1. triclinic C35H24N2O14Rh2 (space group P-1): r2SCAN+rVV10 shifted to the HSE06 gap threshold energy for direct absorption of 1 per micrometer 2.82 eV, calculated optical absorption onset relative to Eg 0.00 eV, threshold energy for direct absorption of 10 per micrometer 2.82 eV, direct absorption coefficient at 589 nm 0.00 per μm, ideal solar conversion efficiency of a 0.5 micron thick PV cell without phonon-assisted absorption 6.2 %
2. Na6CrCl8 (space group I4/mmm): r2SCAN+U shifted to the HSE06 gap threshold energy for direct absorption of 1 per micrometer 3.24 eV, calculated optical absorption onset relative to Eg 0.09 eV, threshold energy for direct absorption of 10 per micrometer 6.77 eV, direct absorption coefficient at 589 nm 0.00 per μm, ideal solar conversion efficiency of a 0.5 micron thick PV cell without phonon-assisted absorption 0.9 %
3. orthorhombic CsH2F (space group Pmmn): r2SCAN+rVV10 shifted to the HSE06 gap threshold energy for direct absorption of 1 per micrometer 6.83 eV, calculated optical absorption onset relative to Eg 0.17 eV, threshold energy for direct absorption of 10 per micrometer 8.04 eV, direct absorption coefficient at 589 nm 0.00 per μm, ideal solar conversion efficiency of a 0.5 micron thick PV cell without phonon-assisted absorption 0.0 %
4. monoclinic C15H17NO5S2 (space group P21): r2SCAN+rVV10 shifted to the HSE06 gap threshold energy for direct absorption of 1 per micrometer 3.21 eV, calculated optical absorption onset relative to Eg 0.02 eV, threshold energy for direct absorption of 10 per micrometer 3.81 eV, direct absorption coefficient at 589 nm 0.00 per μm, ideal solar conversion efficiency of a 0.5 micron thick PV cell without phonon-assisted absorption 2.5 %
5. C6H7CdI2NO (space group P-1): r2SCAN+rVV10 shifted to the HSE06 gap threshold energy for direct absorption of 1 per micrometer 3.80 eV, calculated optical absorption onset relative to Eg 0.15 eV, threshold energy for direct absorption of 10 per micrometer 4.31 eV, direct absorption coefficient at 589 nm 0.00 per μm, ideal solar conversion efficiency of a 0.5 micron thick PV cell without phonon-assisted absorption 0.4 %
6. hexagonal RaPtO3 (space group P63mc): r2SCAN shifted to the HSE06 gap threshold energy for direct absorption of 1 per micrometer 4.13 eV, calculated optical absorption onset relative to Eg 0.45 eV, threshold energy for direct absorption of 10 per micrometer 4.56 eV, direct absorption coefficient at 589 nm 0.00 per μm, ideal solar conversion efficiency of a 0.5 micron thick PV cell without phonon-assisted absorption 0.0 %
7. trigonal Rb2GdScS4 (space group P-3m1): r2SCAN+rVV10 shifted to the HSE06 gap threshold energy for direct absorption of 1 per micrometer 3.53 eV, calculated optical absorption onset relative to Eg 0.51 eV, threshold energy for direct absorption of 10 per micrometer 3.60 eV, direct absorption coefficient at 589 nm 0.00 per μm, ideal solar conversion efficiency of a 0.5 micron thick PV cell without phonon-assisted absorption 1.4 %
8. monoclinic K2Pt(NO2)4Cl2 (space group P21/c): r2SCAN shifted to the HSE06 gap threshold energy for direct absorption of 1 per micrometer 3.46 eV, calculated optical absorption onset relative to Eg 0.15 eV, threshold energy for direct absorption of 10 per micrometer 3.53 eV, direct absorption coefficient at 589 nm 0.00 per μm, ideal solar conversion efficiency of a 0.5 micron thick PV cell without phonon-assisted absorption 1.6 %
9. orthorhombic CsRbPb2F6 (space group Amm2): r2SCAN shifted to the HSE06 gap+SOC threshold energy for direct absorption of 1 per micrometer 4.05 eV, calculated optical absorption onset relative to Eg 0.00 eV, threshold energy for direct absorption of 10 per micrometer 4.86 eV, direct absorption coefficient at 589 nm 0.00 per μm, ideal solar conversion efficiency of a 0.5 micron thick PV cell without phonon-assisted absorption 0.0 %
10. rhombohedral Fr4CdNi3F12 (space group R-3m): r2SCAN+U shifted to the HSE06 gap threshold energy for direct absorption of 1 per micrometer 5.94 eV, calculated optical absorption onset relative to Eg 0.40 eV, threshold energy for direct absorption of 10 per micrometer 7.17 eV, direct absorption coefficient at 589 nm 0.00 per μm, ideal solar conversion efficiency of a 0.5 micron thick PV cell without phonon-assisted absorption 0.0 %
11. monoclinic Cs2NaPO4 (space group P21/m): r2SCAN shifted to the HSE06 gap threshold energy for direct absorption of 1 per micrometer 6.87 eV, calculated optical absorption onset relative to Eg 0.66 eV, threshold energy for direct absorption of 10 per micrometer 7.23 eV, direct absorption coefficient at 589 nm 0.00 per μm, ideal solar conversion efficiency of a 0.5 micron thick PV cell without phonon-assisted absorption 0.0 %
12. orthorhombic Ca2LaGeS4Cl3 (space group Cmc21): r2SCAN shifted to the HSE06 gap threshold energy for direct absorption of 1 per micrometer 3.84 eV, calculated optical absorption onset relative to Eg 0.26 eV, threshold energy for direct absorption of 10 per micrometer 4.12 eV, direct absorption coefficient at 589 nm 0.00 per μm, ideal solar conversion efficiency of a 0.5 micron thick PV cell without phonon-assisted absorption 0.2 %
13. triclinic KSn(SO4)F (space group P-1): r2SCAN shifted to the HSE06 gap threshold energy for direct absorption of 1 per micrometer 5.13 eV, calculated optical absorption onset relative to Eg 0.21 eV, threshold energy for direct absorption of 10 per micrometer 5.26 eV, direct absorption coefficient at 589 nm 0.00 per μm, ideal solar conversion efficiency of a 0.5 micron thick PV cell without phonon-assisted absorption 0.0 %
14. monoclinic CsC2N5 (space group C2/c): r2SCAN shifted to the HSE06 gap threshold energy for direct absorption of 1 per micrometer 5.77 eV, calculated optical absorption onset relative to Eg 0.17 eV, threshold energy for direct absorption of 10 per micrometer 5.92 eV, direct absorption coefficient at 589 nm 0.00 per μm, ideal solar conversion efficiency of a 0.5 micron thick PV cell without phonon-assisted absorption 0.0 %
15. monoclinic LiBrF6 (space group C2/m): r2SCAN+rVV10 shifted to the HSE06 gap threshold energy for direct absorption of 1 per micrometer 4.86 eV, calculated optical absorption onset relative to Eg 0.12 eV, threshold energy for direct absorption of 10 per micrometer 4.87 eV, direct absorption coefficient at 589 nm 0.00 per μm, ideal solar conversion efficiency of a 0.5 micron thick PV cell without phonon-assisted absorption 0.0 %
16. BaTiV2O8 (space group C2/m): r2SCAN shifted to the HSE06 gap threshold energy for direct absorption of 1 per micrometer 4.05 eV, calculated optical absorption onset relative to Eg 0.19 eV, threshold energy for direct absorption of 10 per micrometer 4.52 eV, direct absorption coefficient at 589 nm 0.00 per μm, ideal solar conversion efficiency of a 0.5 micron thick PV cell without phonon-assisted absorption 0.0 %
17. trigonal Rb3TlBe2F8 (space group P-3m1): r2SCAN shifted to the HSE06 gap threshold energy for direct absorption of 1 per micrometer 6.31 eV, calculated optical absorption onset relative to Eg 0.03 eV, threshold energy for direct absorption of 10 per micrometer 6.32 eV, direct absorption coefficient at 589 nm 0.00 per μm, ideal solar conversion efficiency of a 0.5 micron thick PV cell without phonon-assisted absorption 0.0 %
18. rhombohedral Ba3Te2O9 (space group R-3c): r2SCAN shifted to the HSE06 gap threshold energy for direct absorption of 1 per micrometer 4.86 eV, calculated optical absorption onset relative to Eg 0.35 eV, threshold energy for direct absorption of 10 per micrometer 5.55 eV, direct absorption coefficient at 589 nm 0.00 per μm, ideal solar conversion efficiency of a 0.5 micron thick PV cell without phonon-assisted absorption 0.0 %